DFT results

r2SCAN+rVV10 with HSE06 band edges predicts that B_Si in tetragonal SiSe₂ (I4/mcm, No. 140) has a no. of unpaired electrons for defect charge 0 of 1 and a no. of unpaired electrons for defect charge -1 of 0.00. r2SCAN+rVV10 predicts that orthorhombic BrF (P2₁2₁2₁, No. 19) has an energy separation ΔE to the next valence band of 0.00 eV. r²SCAN predicts that monoclinic PdNi₃TiZr₂As₄ (Pm, No. 6) has a K0 of 143 GPa. r2SCAN shifted to the HSE06 gap predicts that tetragonal TaRb₂OF₅ (I4mm, No. 107) has an absorption threshold for vertical transitions at α = 1 μm⁻¹ of 7.14 eV, a calculated onset–gap separation (E_onset − E_gap) of 0.01 eV, an absorption threshold for vertical transitions at α = 10 μm⁻¹ of 8.08 eV, a direct absorption coefficient at 589 nm of 0.00 per μm and an ideal solar cell efficiency for a 0.5 μm thick absorber with direct absorption only of 0.0 %. r2SCAN+rVV10 predicts that Fm-3m Rh2P(111) on C2/m Lu2Si2O7(110) has a shortest film–substrate distance of 2.16 angstrom and an interface dipole of 0.52 eV. r2SCAN+U+rVV10 predicts that FrVOCl4 (C2) has a stiffness matrix element C44 of 11.7 GPa, a stiffness matrix element C55 of 8.2 GPa, a stiffness matrix element C66 of 6.6 GPa, a stiffness matrix element C15 of 7.1 GPa, a stiffness matrix element C25 of -1.8 GPa and a stiffness matrix element C35 of -3.9 GPa. r2SCAN with HSE06 band edges gives Li_Mg in MgNa₂Si₅O₁₂ pyroxene (in the growth environment that most promotes this defect) a defect formation energy at mid-gap of 0.06 eV. GGA-PBEsol gives CdZn2O3 (P31m) a minimum optical phonon frequency ω_min at the Γ point (imaginary modes negative) of 71.17 cm-1, an average lattice thermal conductivity at 300 K of 9.645 W/mK, a κph(300 K) perpendicular to the c axis of 9.876 W/mK, a κL along the c axis at 300 K of 9.183 W/mK and an average κL at 300 K (isotopically pure) of 10.04 W/mK. r²SCAN gives RbPbClF2 (Cmcm) a density-of-states mass of conduction electrons of 1.9 mₑ, an electron effective density of states (Nc) at 300 K of 6.7e+19 per cm³, a ΔE to next CB of 0.74 eV, a mh* of 12 mₑ, a hole density-of-states effective mass of 21 mₑ and an effective density of states in the valence band at 300 K of 2.4e+21 per cm³. r²SCAN predicts that orthorhombic perovskite RuCaO₃(001) (slab thickness = 7.9 Å) has a surface energy per unit area of 1.42 J m⁻². r2SCAN+U gives rhombohedral VCrO₃ (R-3, No. 148) (T = 600 K) a lattice thermal conductivity κL in the a direction of 14 W/mK, a b-axis lattice thermal conductivity of 14 W/mK and a c-axis phonon thermal conductivity kph of 15 W/mK. HSE06 + spin-orbit coupling gives conduction electrons in triclinic Ti₃Y₄O₁₂ (P-1, No. 2) (remark: The electrons are so heavy that they may hop rather than move in bands, which the calculation assumes) a Seebeck coefficient at 900 K and a carrier concentration of 1e+18 cm⁻³ of -782 uV/K, a Seebeck coefficient at 900 K and a carrier concentration of 1e+19 cm⁻³ of -583 uV/K, a Seebeck coefficient at 900 K and a carrier concentration of 1e+20 cm⁻³ of -384 uV/K and a Seebeck coefficient at 900 K and a carrier concentration of 1e+21 cm⁻³ of -184 uV/K. r2SCAN with HSE06 band edges gives Li_Sr in rhombohedral TiSrO₃ (R-3c, No. 167) (in the growth environment that most promotes this defect) (remark: By its imaginary polar vibration the perfect crystal would distort at 0 K, and these numbers are for the undistorted form) a defect formation energy at mid-gap of 1.10 eV. HSE06 + spin-orbit coupling predicts that hole transport in tetragonal Rh₅Sc₂GeB₂ (P4/mbm, No. 127) has a Seebeck coefficient at 300 K and a carrier concentration of 1e+18 cm⁻³ of -11 uV/K, a Seebeck coefficient at 300 K and a carrier concentration of 1e+19 cm⁻³ of -11 uV/K, a Seebeck coefficient at 300 K and a carrier concentration of 1e+20 cm⁻³ of -11 uV/K and a Seebeck coefficient at 300 K and a carrier concentration of 1e+21 cm⁻³ of -13 uV/K. r2SCAN+U predicts that NaAgMn2Cl6 (R3) has an effective mass of electrons of 0.41 mₑ. r²SCAN predicts that tetragonal Ga₂AuNiLa (P4/nmm, No. 129) has an unscreened Drude plasma energy of 4.36 eV, a smallest eigenvalue of the unscreened plasma frequency tensor of 2.90 eV, a lowest bulk plasmon energy of 12.49 eV, a −ε1/ε2 at 633 nm of 0.43, an αs (opaque sample) of 37 % and a daylight transmittance of a 10 nm film of 32 %. Ziman's formula (on r2SCAN's electron-phonon coupling, with PBEsol's spin-orbit correction) predicts that tetragonal TaTiC₂ (P4/mmm, No. 123) has a relative temperature coefficient of the electron-phonon resistivity, d(ln ρ)/dT, at 300 K of 0.455 % per K. HSE gives Caᵢ in wollastonite (CaSiO₃) (P-1, No. 2) (remark: further charges may be stable) a (2+/+) thermodynamic transition level above the valence band edge of 5.80 eV, a (2+/+) thermodynamic transition level below the conduction band edge of 0.86 eV, a (+/0) thermodynamic transition level above the valence band edge of 6.04 eV and a (+/0) thermodynamic transition level below the conduction band edge of 0.63 eV. r²SCAN predicts that Ba2NF (R-3m) has a size of the N NMR quadrupolar coupling CQ of 0.263 MHz, a highest nuclear quadrupole resonance frequency of nitrogen of 0.197 MHz, an electric field gradient (EFG) Vzz at fluorine nuclei of -0.40 ×10²¹ V/m² and a fluorine electric field gradient (EFG) asymmetry parameter of 0.00. r²SCAN gives rhombohedral BaPbHf₂B₄O₁₂ (R-3, No. 148) a mass density of 6.14 g/cm³, a ΔE vs. competing phases of 2 meV/atom and a cohesion energy of 6.79 eV per atom. r²SCAN gives monoclinic Ba₃P₁₄ (P2₁/c, No. 14) an E_f of -0.63 eV per atom. r²SCAN gives monoclinic PdTl₂F₈ (C2/m, No. 12) a number of electrons in occupied 6s states per Tl atom of 0.7, an occupied Tl 6s band centre relative to the VBM of -6.69 eV, a number of electrons in occupied 6p states per Tl atom of 0.5, an occupied Tl 6p band centre relative to the VBM of -4.67 eV, a number of electrons in occupied 4d states per Pd atom of 8.2 and an occupied Pd 4d band centre relative to the VBM of -1.70 eV. HSE predicts that triclinic GaH₂Br₅ (P1, No. 1) has a calculated lowest direct bandgap of 4.65 eV and a calculated electronic band gap Eg with SOC included of 4.56 eV. r²SCAN gives triclinic Cd₇MgTe₁₆ (P-1, No. 2) a mass density of 6.34 g/cm³, a ΔE vs. competing phases of 58 meV/atom and a cohesion energy of 2.26 eV per atom.